Computed values

formula, space group, system, functional, transverse speed of sound in a polycrystal [km/s], elastic Debye temperature [K], experiment
CaMgGe, F-43m, -, DFT (PBEsol), 3.183, 357.6, -
Ru3OsSi4, Im-3m, -, PET-OMAD-S (machine-learned potential), 3.406, 489.5, -
LiCu3, Pm-3m, -, PET-OMAD-S (machine-learned potential), 2.403, 356.2, -
HfTiC2, P4/mmm, -, PET-OMAD-S (machine-learned potential), 4.146, 611.8, -
zincblende cadmium sulfide, F-43m, -, DFT (PBE), 1.949, 220.2, "CdS (P63mc): Debye temperature 216 K (calorimetric, low-temperature limit, T = 0; Mn impurity present); CdS (hexagonal, class 6mm, P63mc): transverse speed of sound 1800 m/s (piezoelectrically stiffened shear mode v4D)"
BaLiAgGeSe4, I-4, -, MACE-MPA-0 (machine-learned potential), 1.728, 192.3, -
antifluorite magnesium silicide, -, "ε_[001] = -1.5%, uniaxial", DFT (PBEsol), 4.714, 562.2, unstrained Mg2Si (Fm-3m): Debye temperature 398 K
ScGaN2, P3m1, +3% biaxial strain in the (0001) plane, DFT (PBEsol), 3.300, 469.3, -
AgAlS2, P3m1, -0.75% uniaxial strain along [0001], DFT (PBEsol), 2.714, 346.9, -
Zn4S3O, P-43m, -, DFT (PBEsol), 2.778, 359.4, -
BaSr2Hg3, P-3m1, -, PET-OMAD-S (machine-learned potential), 1.421, 148.9, -
PtS, P42/mmc, -1% biaxial strain in the (001) plane, DFT (PBEsol), 1.792, 230.2, -
K4BrCl3, Pm-3m, -, PET-OMAD-S (machine-learned potential), 2.032, 212.8, -
CuAu-ordered Ga2PAs, P-4m2, -, DFT (PBEsol), 3.166, 377.0, -
BaPbW2O8, I-4, -, PET-OMAD-S (machine-learned potential), 1.728, 231.0, -
zinc silicon nitride, R3m, "(0001) biaxial strain, ε = -3%", DFT (PBEsol), 4.381, 677.5, -